Simulation summary

Formula; Space group; System; Functional; Result
La4MnPdN4; Cmmm, no. 65; -; SevenNet-0 (machine-learned potential); "G_VRH 35.67 GPa; E_VRH 95.83 GPa; Poisson's ratio (Voigt–Reuss–Hill average) 0.343; polycrystalline longitudinal sound velocity 4.587 km s⁻¹; speed of sound (shear waves, polycrystal) 2.241 km s⁻¹; elastic Debye temperature θD 285.6 K"
SrCaIr2O6; C2/m, no. 12; periodic 2/2 multilayer; SevenNet-l3i5 (machine-learned potential); "G_VRH 61.63 GPa; E_VRH 162.4 GPa; Poisson's ratio (Voigt–Reuss–Hill average) 0.318; polycrystalline longitudinal sound velocity 5.275 km s⁻¹; speed of sound (shear waves, polycrystal) 2.726 km s⁻¹; elastic Debye temperature θD 394.9 K"
ordered Sn0.5Ge0.25Si0.25; P-4m2, no. 115; -; GGA-PBEsol; "G_VRH 33.17 GPa; E_VRH 83.18 GPa; elastic tensor component C11 104.5 GPa; elastic tensor component C12 24.91 GPa; elastic tensor component C13 40.12 GPa; elastic tensor component C33 87.80 GPa"
Cd2SnO4; C2/m, no. 12; -; PET-OMAD-S (machine-learned potential); "G_VRH 30.24 GPa; E_VRH 80.85 GPa; total energy with respect to the Pbam structure 74.64 meV/atom; Poisson's ratio (Voigt–Reuss–Hill average) 0.337; polycrystalline longitudinal sound velocity 4.127 km s⁻¹; speed of sound (shear waves, polycrystal) 2.047 km s⁻¹"